Within r²SCAN+U, Ag3Ni3PdO8 (space group C2/m, #12) is found to have a μ_0M_s of 0.053 T and an electron spin polarisation at εF of -53 %.
Within r2SCAN, PuP2ClO8 (space group C2/m, #12) is found to have a μ_0M_s of 0.17 T and an electron spin polarisation at εF of 100 %.
CaLaGa (space group Cmcm, #63) was studied in r2SCAN, where its μ_0M_s equals 0.013 T and its electron spin polarisation at εF equals 65 %.
Co2Pt (space group Immm, #71) was studied in r2SCAN, where its μ_0M_s equals 1.35 T and its electron spin polarisation at εF equals -72 %.
Ag8MnSe6 (space group Pmn21) was studied in r2SCAN, where its μ_0M_s equals 0.10 T and its electron spin polarisation at εF equals 99 %.
Rb3Sc2PuSe6 (space group C2/m, #12) was studied in r²SCAN+rVV10, where its μ_0M_s equals 0.17 T.
Within r²SCAN+U, NiFe2Ti3(PO4)6 (space group P1, #1) is found to have a μ_0M_s of 0.16 T.
Within r²SCAN+rVV10, Cs3Pu2Cl8 (space group P-1) is found to have a μ_0M_s of 0.28 T.
Li4NiCo3(PO4)4 (space group Pm, #6) was studied in r²SCAN+U, where its μ_0M_s equals 0.041 T.
AmCl3 (space group P6_3/m, #176) was studied in r2SCAN, where its μ_0M_s equals 0.69 T.
Within r2SCAN, CoNi3Pt4 (space group I4/mmm, #139) is found to have a μ_0M_s of 0.72 T and an electron spin polarisation at εF of -63 %.
Within r2SCAN, Sc6PtSe2 (space group P-62m, #189) is found to have a μ_0M_s of 0.064 T and an electron spin polarisation at εF of -12 %.
Within r²SCAN+rVV10, Rb3TaCl7 (space group P4/mbm, #127) is found to have a μ_0M_s of 0.035 T.
Within r²SCAN+U, Mn2CrTi3(PO4)6 (space group R3, #146) is found to have a μ_0M_s of 0.16 T.
Within r²SCAN+U, Na2CrF5 (space group C2/c, #15) is found to have a μ_0M_s of 0.34 T.
Within r2SCAN, LaSc2Co9 (space group R-3m) is found to have a μ_0M_s of 0.82 T and an electron spin polarisation at εF of -60 %.
Within r²SCAN+U, Cu3MnO6 (space group Cmmm, #65) is found to have a μ_0M_s of 0.012 T and an electron spin polarisation at εF of 30 %.
Within r2SCAN, La4Cd3Tl (space group R-3m, #166) is found to have a μ_0M_s of 0.092 T and an electron spin polarisation at εF of 22 %.
Within r2SCAN, Ba6Ag3N (space group P21/c) is found to have a μ_0M_s of 0.012 T and an electron spin polarisation at εF of -1 %.
Y6Rh2S (space group P2_1/c, #14) was studied in r2SCAN, where its μ_0M_s equals 0.052 T and its electron spin polarisation at εF equals 5 %.
Heusler Co2TaGa was studied in r2SCAN, where its μ_0M_s equals 0.45 T and its electron spin polarisation at εF equals 100 %.
Cs2AgF5 (space group P4/mmm, #123) was studied in r2SCAN, where its μ_0M_s equals 0.057 T and its electron spin polarisation at εF equals 87 %.
Within r²SCAN+U, Rb2NaCeCl6 (space group Fm-3m) is found to have a μ_0M_s of 0.036 T.
Li4CrGeO6 (space group C2, #5) was studied in r²SCAN+U, where its μ_0M_s equals 0.23 T.